According to PBEsol+DMFT, Ba₂Cu₃S₅ in Cmmm (+3% (001) biaxial strain, out-of-plane dimension fixed) has an electronic specific heat coefficient of 10.07 mJ/(mol K²).